Computed values

tetragonal In3AgAs2S2 (P-4m2, #115) was studied in TASK, where its theoretical min. direct gap minus Eg (TASK mGGA) equals 0.00 eV.

Within TASK, tetragonal BaCs2Br4 (I-42d, #122) is found to have a theoretical min. direct gap minus Eg (TASK mGGA) of 0.08 eV.

Within TASK, orthorhombic Al2MgSiN4 (Pmn21, #31) is found to have a theoretical min. direct gap minus Eg (TASK mGGA) of 0.16 eV.